Simulation summary

PET-OMAD-S (machine-learned potential) gives Ti3Sb (space group Pm-3n) a cell volume V (8 atoms) of 136.7 Å³.
GGA-PBEsol predicts that L12 TiCo3 (space group Pm-3m) has a cell volume V (Z = 1) of 44.51 Å³.
r2SCAN+rVV10 predicts that Bi5SbSe2Te7 (space group #156) has a cell volume V (Z = 1) of 498.3 Å³ and a volume per atom of 33.22 Å³.
r²SCAN gives ScMgYSe4 (space group #74) a cell volume V (Z = 4) of 742.0 Å³ and a volume per atom of 26.50 Å³.
GGA-PBE predicts that Lu3Ni8Al (space group P63/mmc) has a cell volume V (24 atoms) of 340.6 Å³.
PBEsol+D3 gives Na3Cl2Br (space group #164) a cell volume V (6 atoms) of 137.6 Å³.
r²SCAN gives In3ZnSr3 (space group #12) a cell volume V of 898.0 Å³ and a number of formula units Z of 4.
HSE predicts that K2B4BiPO12 (space group #2) has a cell volume V of 239.5 Å³ and a number of formula units Z of 1.
r²SCAN gives orthorhombic CaHfO3 (space group Pnma) a cell volume V of 253.8 Å³ and a number of atoms in the cell of 20.
r²SCAN gives InMg5Y4 (space group #12) a cell volume V of 526.4 Å³ and a number of atoms in the cell of 20.
GGA-PBEsol predicts that Pd3ZrSc2 (space group #123) has a cell volume V (6 atoms) of 105.2 Å³.
GGA-PBEsol gives ZnMgCa (space group #62) a cell volume V (Z = 4) of 286.6 Å³.
PBE+U predicts that RhFeAgF6 (space group #102) has a cell volume V (Z = 2) of 254.2 Å³.
PET-OMat-S (machine-learned potential) gives Fe2Co3Ga (space group P4/mmm) a cell volume V of 70.05 Å³ and a number of formula units Z of 1.
GGA-PBEsol gives ZnCa2O3 (space group #36) a cell volume V of 347.2 Å³ and a number of atoms in the cell of 24.
GGA-PBEsol gives TiHf2C3 (space group #164) a cell volume V of 69.25 Å³ and a number of formula units Z of 1.